Calculated properties

At the PBEsol level, Ta2BC (space group Cmcm) shows a unit-cell volume of 178.7 Å³ and a number of formula units Z of 4.

According to PBE, BN2Sc (space group P3m1) has a unit-cell volume (4 atoms) of 41.26 Å³.

At the PBEsol level, Sn5SSe3Te (space group I4mm) shows a unit-cell volume of 540.4 Å³ and a number of atoms in the cell of 20.

At the r²SCAN level, CoMnSb (space group Pnma) shows a unit-cell volume (Z = 4) of 198.4 Å³.

According to r2SCAN+rVV10, CsPbSb (space group P3m1) has a unit-cell volume of 127.1 Å³, a number of formula units Z of 1 and a volume per atom of 42.37 Å³.

According to r2SCAN+D3(BJ), Ba4ClSbTe2 (space group I4/mmm) has a unit-cell volume of 668.3 Å³ and a number of formula units Z of 2.

According to PET-OMAD-S (machine-learned potential), Cu2Si3 (space group P-3m1) has a unit-cell volume of 70.97 Å³ and a number of formula units Z of 1.

At the r²SCAN level, MgO6Sm2Sn (space group P21/c) shows a unit-cell volume (Z = 2) of 247.4 Å³ and a volume per atom of 12.37 Å³.

At the r²SCAN level, Cr4Mn (space group C2/m) shows a unit-cell volume of 134.8 Å³ and a number of atoms in the cell of 10.

At the r2SCAN+rVV10 level, Cu2S4SiTl2 (space group Ibam) shows a unit-cell volume of 744.1 Å³ and a number of formula units Z of 4.

At the r²SCAN level, OP2Ti6 (space group C2/m) shows a unit-cell volume (18 atoms) of 248.0 Å³ and a volume per atom of 13.78 Å³.

According to r²SCAN, Au2Ba8PdPt (space group P2/m) has a unit-cell volume (12 atoms) of 560.9 Å³.

At the r2SCAN+rVV10 level, Ba3Ga4 (space group Immm) shows a unit-cell volume of 448.1 Å³ and a number of atoms in the cell of 14.

At the LDA level, GeSb2SeTe3 (space group R3m) shows a unit-cell volume (hexagonal axes, 21 atoms) of 585.6 Å³.

At the r2SCAN+rVV10 level, Nb2Sb3Sn (space group Fmm2) shows a unit-cell volume of 525.8 Å³, a number of formula units Z of 4 and a volume per atom of 21.91 Å³.

According to PET-OMat-S (machine-learned potential), GeSi4Sn5 (space group Imm2) has a unit-cell volume (20 atoms) of 564.5 Å³.

At the MS2 level, alamosite (O3PbSi) shows a unit-cell volume of 888.6 Å³ and a number of atoms in the cell of 60.

At the rVV10 level, InAl2Bi3 (space group P3m1) shows a unit-cell volume of 166.5 Å³ and a number of formula units Z of 1.

According to r²SCAN, Ba4SrCa3Te8 (space group R-3m) has a unit-cell volume (hexagonal axes) of 1860 Å³, a number of formula units Z of 3 and a volume per atom of 38.76 Å³.

According to r²SCAN, DyGa3Pt2 (space group P6/mmm) has a unit-cell volume (Z = 1) of 104.1 Å³.

According to revTPSS, C2S2Ti3Zr (space group P3m1) has a unit-cell volume of 104.8 Å³ and a number of formula units Z of 1.

At the PBE level, H4Na2Zn (space group Pmn21) shows a unit-cell volume (Z = 2) of 222.6 Å³.

According to LDA, W (space group Fm-3m) has a unit-cell volume of 63.07 Å³ and a number of atoms in the cell of 4.

At the PBEsol level, CdMg4SSe4 (space group Imm2) shows a unit-cell volume of 516.0 Å³ and a number of formula units Z of 2.

At the r²SCAN level, Au5InSb (space group P4/mmm) shows a unit-cell volume (Z = 1) of 142.1 Å³ and a volume per atom of 20.30 Å³.

According to optB88-vdW, HfSeTe (space group P63mc) has a unit-cell volume of 174.6 Å³ and a number of atoms in the cell of 6.

At the r²SCAN level, Be2O4Si (space group I-4) shows a unit-cell volume (Z = 2) of 119.1 Å³.

According to r2SCAN+U, Cu2NiO3 (space group Pmmn) has a unit-cell volume (Z = 2) of 117.8 Å³ and a volume per atom of 9.820 Å³.

At the r2SCAN+rVV10 level, CdGa2Se4 (space group R3) shows a unit-cell volume (hexagonal axes) of 1702 Å³ and a number of atoms in the cell of 63.

At the PET-OMAD-S (machine-learned potential) level, GaN shows a unit-cell volume of 45.52 Å³ and a number of atoms in the cell of 4.

At the r²SCAN level, BGaLi2Te4 (space group I-4) shows a unit-cell volume (16 atoms) of 429.7 Å³.

According to vdW-DF-cx, O6Pd2Ti (space group P-31m) has a unit-cell volume (9 atoms) of 93.18 Å³.